Calculated properties

Formula & Space group & Method & Remark & E$_{form}$ [eV per atom] \\
\hline
Sr2ZnRuO5 & Cmc21 & DFT-r2SCAN & - & -2.13 \\
Np2O2S & P-3m1 & DFT-r2SCAN & - & -3.15 \\
MoFeCoSi & #216 & r2SCAN+rVV10 & - & -0.12 \\
Y$_2$Ni$_4$CuSb$_3$ & #115 & DFT-r2SCAN & - & -0.60 \\
Nb$_2$Co$_3$Zn$_2$ & #166 & MACE-MPA-0 (machine-learned potential) & - & -0.13 \\
Ca$_4$GeSi$_3$N$_8$ & #81 & DFT-r2SCAN & - & -1.27 \\
Ca$_2$Au$_8$Zn$_3$Ga & #21 & DFT-r2SCAN & - & -0.48 \\
Sb$_3$S$_4$Cl & #12 & DFT-HSE06 & - & -0.34 \\
Tl$_2$Pt$_2$O$_7$ & #227 & DFT-r2SCAN & - & -0.85 \\
La2SeSO6Cl2 & #6 & MACE-MPA-0+D3(BJ) (machine-learned potential) & - & -2.34 \\
Pb8Tb18NiI18 & P-3m1 & r2SCAN+rVV10 & - & -1.22 \\
SnGe6Se3S2Te2 & Imm2 & DFT-PBEsol & - & -0.20 \\
YZrRu$_2$ & #123 & DFT-r2SCAN & - & -0.55 \\
Ti4NiSi & P4/mcc & DFT-r2SCAN & - & -0.47 \\
Zr$_4$In & #74 & DFT-r2SCAN & - & -0.13 \\
SrCu$_6$As$_4$ & #187 & DFT-r2SCAN & - & -0.16 \\
Ti4InSiC2 & No. 187 & DFT-PBEsol & - & -0.82 \\
BaTi$_2$Se$_5$ & #11 & DFT-r2SCAN & - & -1.56 \\
Sr$_2$YbSi$_3$O$_9$ & #15 & DFT-r2SCAN & - & -3.23 \\
La5Y3Se8 & R-3m & r2SCAN+rVV10 & - & -2.18 \\
C$_8$H$_8$BrNO$_2$ & #14 & r2SCAN+rVV10 & - & -0.22 \\
NaPuH$_2$Br$_8$ & #2 & r2SCAN+rVV10 & - & -1.00 \\
InGaBi$_2$ & #156 & SCAN & - & -0.01 \\
GaB4N3P2 & R3m & DFT-r2SCAN & - & -0.41 \\
Na$_2$SrS$_2$ & #164 & MS2 & doubtful: it includes the strain energy of another functional's geometry & -1.64 \\
cubic SrMnO$_3$ & - & DFT-r2SCAN & - & -2.59 \\
Zn3SSeTe & No. 44 & DFT-PBEsol & - & -0.59 \\
C4H6AgN3O5 & Pnma & r2SCAN+rVV10 & - & -0.40 \\
YSc$_2$Pt$_9$ & #123 & DFT-r2SCAN & - & -1.09 \\
TiNi$_4$Ga & #12 & DFT-r2SCAN & - & -0.36 \\
MgHg$_2$Pb$_2$Se$_5$ & #119 & PET-OMAD-S (machine-learned potential) & - & -0.42 \\
ZnV$_3$O$_8$ & #1 & DFT-r2SCAN & - & -2.36 \\